Simulation summary

r²SCAN gives tetragonal Sr2Sm8S9F10 (space group I-4m2) a unit cell volume (Z = 2) of 1054 Å³.
GGA-PBEsol gives gamma-Mg2GeO4 a unit cell volume (Z = 8) of 563.7 Å³.
GGA-PBEsol gives cubic Ag2O (space group Pn-3m) a unit cell volume (6 atoms) of 104.1 Å³ and a volume per atom of 17.34 Å³.
HSEsol gives monoclinic Ag2TeO3 (space group P2_1/c) a cell volume of 359.0 Å³ and a number of atoms in the cell of 24.
MACE-MPA-0+D3(BJ) (machine-learned potential) gives trigonal InGa5As6 (space group P3m1) a volume of the unit cell of 286.5 Å³, a number of atoms in the cell of 12 and a volume per atom of 23.88 Å³.
rev-vdW-DF2 predicts that TiNbGe2As2 (space group P4mm) has a volume of the conventional unit cell (6 atoms) of 103.3 Å³ and a volume per atom of 17.21 Å³.
r2SCAN+D3(BJ) predicts that Bi2Se2Te (space group R3m) has a cell volume V (hexagonal axes) of 462.5 Å³ and a number of atoms in the cell of 15.
r²SCAN predicts that Ba3CaGeN4 (space group P212121) has a unit cell volume of 746.3 Å³ and a number of atoms in the cell of 36.
GGA-PBEsol gives trigonal ordered Ga0.75Al0.25N (space group P3m1) a unit cell volume of 89.12 Å³, a number of atoms in the cell of 8 and a volume per atom of 11.14 Å³.
GGA-PBE predicts that cubic NbRu2Ag (space group Fm-3m) has a cell volume of 250.5 Å³ and a number of formula units Z of 4.
r²SCAN gives tetragonal MnBeZn2O4 (space group I-42m) a unit-cell volume of 169.3 Å³ and a number of atoms in the cell of 16.
PET-OMat-S (machine-learned potential) predicts that Ag4CuNiSn2 (space group P-4m2) has a unit cell volume of 139.5 Å³ and a number of atoms in the cell of 8.
SCAN gives hexagonal HfTe (space group P-6m2) a unit cell volume of 45.68 Å³ and a number of atoms in the cell of 2.
r²SCAN gives trigonal BaZrV2O8 (space group P-3m1) a conventional cell volume of 200.5 Å³ and a number of formula units Z of 1.
r²SCAN predicts that Cs2NaSbO4 (space group I-4) has a unit cell volume (16 atoms) of 347.1 Å³.
GGA-PBEsol predicts that AgInTe2 (space group P3m1) has a cell volume of 131.9 Å³ and a number of formula units Z of 1.
r²SCAN gives C15 LaMg2 (space group Fd-3m) a volume of the unit cell (24 atoms) of 680.1 Å³.
r²SCAN predicts that monoclinic Pt2Pd2Sn (space group C2/m) has a cell volume (10 atoms) of 159.4 Å³.
GGA-PBEsol predicts that orthorhombic Cr2P (space group Pnma) has a unit-cell volume of 137.3 Å³ and a number of formula units Z of 4.
r²SCAN gives tetragonal AuHg2GaS4 (space group I-42m) a conventional cell volume (Z = 2) of 376.4 Å³.
r²SCAN gives Na2GeSiS4 (space group Pmn21) a unit cell volume of 381.0 Å³ and a number of atoms in the cell of 16.
LAK gives cubic Ti4CN3 (space group Pm-3m) a unit cell volume of 79.19 Å³ and a number of atoms in the cell of 8.
CHGNet 0.3.0 (machine-learned potential) gives spinel Ni3O4 a volume of the unit cell of 575.9 Å³ and a number of formula units Z of 8.
r²SCAN predicts that orthorhombic AgTaS3 (space group Cmcm) has a cell volume V (20 atoms) of 372.6 Å³ and a volume per atom of 18.63 Å³.